Within SevenNet-0 (machine-learned potential), Cu2ScGaO4 (space group Imm2, orthorhombic) is found to have a volume of the unit cell of 393.1 Å³ and a number of formula units Z of 4.
Within HISS+SOC, Ba3GeO (space group Imma, orthorhombic) is found to have a volume of the unit cell of 615.1 Å³, a number of atoms in the cell of 20 and a volume per atom of 30.76 Å³.
CsPtTl (space group F-43m) was studied in DFT (PBE), where its volume of the unit cell equals 1779 Å³ and its number of atoms in the cell equals 48.
CsPbAs (space group R3m) was studied in DFT (PBEsol) (remark: doubtful: it relaxed to a cell whose proportions differ from the given one's by over 8%), where its volume of the unit cell (hexagonal axes, 9 atoms) equals 329.3 Å³.
Ca2AgC (space group Cmcm, orthorhombic) was studied in PET-MAD-S 1.6 (machine-learned potential), where its volume of the unit cell equals 347.5 Å³ and its number of formula units Z equals 4.
TaMoBe4 (space group P-3m1, trigonal) was studied in r2SCAN meta-GGA, where its volume of the unit cell equals 131.0 Å³, its number of formula units Z equals 2 and its volume per atom equals 10.92 Å³.
FeOCl·4H2O (space group P4/m, tetragonal) was studied in r2SCAN+rVV10, where its volume of the unit cell (15 atoms) equals 152.6 Å³.
Pb4Sn3S5Se2 (space group R3m, rhombohedral) was studied in PET-MAD-S 1.6 (machine-learned potential), where its volume of the unit cell (hexagonal axes) equals 1121 Å³ and its number of atoms in the cell equals 42.
Within MACE-MPA-0 (machine-learned potential), RuCuZnSn (space group F-43m, cubic) is found to have a volume of the unit cell (16 atoms) of 240.9 Å³ and a volume per atom of 15.05 Å³.
Au3PS4 (space group Pmn2_1, orthorhombic) was studied in OFR2 (remark: doubtful: it relaxed to a cell whose proportions differ from the given one's by over 8%), where its volume of the unit cell (16 atoms) equals 362.0 Å³.
KU2Se6 (space group Immm, orthorhombic) was studied in r2SCAN+rVV10, where its volume of the unit cell equals 488.0 Å³ and its number of atoms in the cell equals 18.
Within r2SCAN+rVV10, Ba8AsP3I4 (space group R-3m, rhombohedral) is found to have a volume of the unit cell (hexagonal axes) of 1932 Å³ and a number of atoms in the cell of 48.
Ca3Rh2Bi3 (space group Cmcm) was studied in r2SCAN+rVV10, where its volume of the unit cell equals 804.2 Å³ and its number of atoms in the cell equals 32.
Within DFT (PBE), NbSiC2 (space group P3m1, trigonal) is found to have a volume of the unit cell of 148.1 Å³, a number of formula units Z of 3 and a volume per atom of 12.34 Å³.
Within HSE06 hybrid DFT, K2Ba2Hg2BiSb (space group P-4m2, tetragonal) is found to have a volume of the unit cell (8 atoms) of 295.7 Å³.
Within DFT (PBE), SrSc2B2O7 (space group R32) is found to have a volume of the unit cell (hexagonal axes) of 604.0 Å³ and a number of atoms in the cell of 36.